## NaTlO in R-3m
MACE-MPA-0+D3(BJ) (machine-learned potential) results
volume: 18.7 Å³/atom

## TlV5S8 in #8
r2SCAN meta-GGA results
effective density of valence states at 300 K: 3.5e+19 per cm³
distance to the next valence band of its spin: 0.31 eV
distance to the valence top of the other spin: 0.12 eV

## chalcopyrite NaPN2
HSE06 hybrid DFT results
electronic permittivity: 3.69
refractive index: 1.92
birefringence: 0.017
reflectance below the gap: 0.100
electronic polarisability: 4.85 Å³ per formula unit

## GdTa4O12 in #6
r2SCAN meta-GGA results
energy above hull: 98 meV/atom
cohesive energy: 7.17 eV/atom
density: 7.69 g/cm³
formation energy with spin-orbit coupling: -3.057 eV/atom

## ZnIn2SnSb4 in #121, electrons in the conduction band
HSE06+SOC results
Seebeck coefficient at 600 K (doping 1e+18 per cm³): -196 μV/K
Seebeck coefficient at 600 K (doping 1e+19 per cm³): -156 μV/K
Seebeck coefficient at 600 K (doping 1e+20 per cm³): -100 μV/K

## Sr3Ga2P4 in Pnnm
HSE06 hybrid DFT results
calculated least direct gap: 1.19 eV
calculated band gap with spin-orbit coupling: 1.18 eV

## LaYPt2B2N2 in #99
r2SCAN meta-GGA results
volume: 13.8 Å³/atom

## CsTe2O6 in #227
r2SCAN meta-GGA results
wavelength (dip in reflectance): 530 nm
reflectance (dip in reflectance): 1 %

## AmO2(IO3)2 in #14
r2SCAN+rVV10 results
formation energy: -1.06 eV/atom

## BeTe (100) [F-43m]/Sr3Ti2O7 (001) [I4/mmm]
r2SCAN+rVV10 results
work of separation: 1.69 J/m²
shortest distance across: 1.50 Å
interface dipole: 4.10 eV

## CaLa3Pt8 in R3m
r2SCAN meta-GGA results
shear modulus: 61.9 GPa
Young's modulus: 164 GPa
Poisson ratio: 0.32
density: 14.2 g/cm³
hydrostatic bulk modulus: 154 GPa
universal anisotropy index: 0.21

## SrYScTe4 in #10
r2SCAN+rVV10 results
mean on site force constant (Sr): 65 N/m
mean on site force constant (Y): 108 N/m
mean on site force constant (Sc): 86 N/m
mean on site force constant (Te): 82 N/m

## Sr2AgZn6Al in #12
r2SCAN meta-GGA results
interband ε2 (3 eV): 8.0
interband ε2 (5 eV): 3.8

## B19 MoIr
r2SCAN meta-GGA results
states at the Fermi level: 0.65 per eV per atom

## Pm-3n W(110) on Pm-3m BaSnO3(110)
r2SCAN+rVV10 results
remark: this method failed a lab check: work of separation
work of separation: 3.04 J/m²

## Li3CuHgZnSnSiS8 in P2, Sn on Zn's site
the study of a defect (r2SCAN, against HSE06's band edges) results
defect's formation energy in mid-gap, under the growth that favours it: 1.17 eV